TiNbTe4 [P2/c, #13]
functional: r2SCAN+D4
modulus of elasticity in shear: 19 GPa
Young's modulus of elasticity: 47 GPa

Ba2Sr5Bi3P2 [I4/mmm, #139]
functional: r2SCAN+rVV10
modulus of elasticity in shear: 17.9 GPa
Young's modulus of elasticity: 45.0 GPa
Poisson coefficient: 0.25
density: 4.90 g/cm3
inverse volume compressibility: 30.6 GPa
universal anisotropy index A^U: 1.1

ordered Mg0.5Cd0.5S [I-42d, #122]
functional: r²SCAN
modulus of elasticity in shear: 19 GPa
Young's modulus of elasticity: 52 GPa

ScPSe [Pnma]
functional: r²SCAN
modulus of elasticity in shear: 52 GPa
Young's modulus of elasticity: 129 GPa

Li3BiSiO5 [Pna21, #33]
functional: r²SCAN
modulus of elasticity in shear: 28 GPa
Young's modulus of elasticity: 74 GPa

Sc3Cu2Zn7 [R-3m, #166]
functional: r²SCAN
modulus of elasticity in shear: 53.3 GPa
Young's modulus of elasticity: 136 GPa
Poisson coefficient: 0.28
density: 6.37 g/cm3
inverse volume compressibility: 100 GPa
universal anisotropy index A^U: 0.03

CuAl3As2Se2 [P-4m2]
functional: r²SCAN
modulus of elasticity in shear: 37 GPa
Young's modulus of elasticity: 95 GPa

V4AuC2As [P-6m2, #187]
functional: r²SCAN
modulus of elasticity in shear: 90.8 GPa
Young's modulus of elasticity: 238 GPa
Poisson coefficient: 0.31
density: 8.56 g/cm3
inverse volume compressibility: 206 GPa

RhBO3 [R-3c, #167]
functional: r²SCAN
modulus of elasticity in shear: 118 GPa
Young's modulus of elasticity: 303 GPa
Poisson coefficient: 0.28
density: 5.96 g/cm3
inverse volume compressibility: 219 GPa
universal anisotropy index A^U: 1.1

Ba3Zn2In2 [C2/m, #12]
functional: r²SCAN
modulus of elasticity in shear: 11.4 GPa
Young's modulus of elasticity: 29.7 GPa
Poisson coefficient: 0.30
density: 5.19 g/cm3
inverse volume compressibility: 23.9 GPa
universal anisotropy index A^U: 1.6

AgAlTeSe [I212121]
functional: r²SCAN
modulus of elasticity in shear: 17 GPa
Young's modulus of elasticity: 46 GPa

Li8NbO6 [P-1, #2]
functional: r2SCAN+rVV10
modulus of elasticity in shear: 68 GPa
Young's modulus of elasticity: 169 GPa

Zn2BeTe3 [Cc, #9]
functional: r2SCAN+rVV10
modulus of elasticity in shear: 30 GPa
Young's modulus of elasticity: 76 GPa

vacancy-ordered double perovskite Cs2TeBr6 [Fm-3m]
functional: r2SCAN+rVV10
modulus of elasticity in shear: 9 GPa
Young's modulus of elasticity: 22 GPa

V3MnC2 [Pc, #7]
functional: r²SCAN
modulus of elasticity in shear: 120 GPa
Young's modulus of elasticity: 302 GPa

InGaAl2O6 [C2/c]
functional: r²SCAN
modulus of elasticity in shear: 66 GPa
Young's modulus of elasticity: 168 GPa

LaCu2O4 [I41/a, #88]
functional: r²SCAN
modulus of elasticity in shear: 51.7 GPa
Young's modulus of elasticity: 140 GPa
Poisson coefficient: 0.35
density: 6.51 g/cm3
inverse volume compressibility: 153 GPa
universal anisotropy index A^U: 1.4

CaGa2MoO6 [C2/c, #15]
functional: r2SCAN+U
modulus of elasticity in shear: 54.3 GPa
Young's modulus of elasticity: 146 GPa
Poisson coefficient: 0.35
density: 4.99 g/cm3
inverse volume compressibility: 157 GPa
universal anisotropy index A^U: 0.80

ordered NiTe1.5Se0.5 [C2/m, #12]
functional: r2SCAN+rVV10
modulus of elasticity in shear: 25.3 GPa
Young's modulus of elasticity: 65.8 GPa
Poisson coefficient: 0.30
density: 7.44 g/cm3
inverse volume compressibility: 46.8 GPa
universal anisotropy index A^U: 2.9

ordered Sr0.5Ca0.5Ag [Pmma, #51]
functional: r²SCAN
modulus of elasticity in shear: 14.6 GPa
Young's modulus of elasticity: 38.3 GPa
Poisson coefficient: 0.31
density: 4.87 g/cm3
inverse volume compressibility: 33.1 GPa
universal anisotropy index A^U: 0.49

MgAl3 [R-3m, #166]
functional: PBEsol
modulus of elasticity in shear: 32 GPa
Young's modulus of elasticity: 83 GPa

SrMgAgSn2 [I-4m2, #119]
functional: r²SCAN
modulus of elasticity in shear: 26.4 GPa
Young's modulus of elasticity: 67.2 GPa
Poisson coefficient: 0.27
density: 5.72 g/cm3
inverse volume compressibility: 48.8 GPa
universal anisotropy index A^U: 0.13

Sc4Rh2Cu [R-3m, #166]
functional: r²SCAN
modulus of elasticity in shear: 35.3 GPa
Young's modulus of elasticity: 95.4 GPa
Poisson coefficient: 0.35
density: 5.71 g/cm3
inverse volume compressibility: 106 GPa
universal anisotropy index A^U: 0.83

YZr4N4 [C2/m, #12]
functional: r²SCAN
modulus of elasticity in shear: 119 GPa
Young's modulus of elasticity: 298 GPa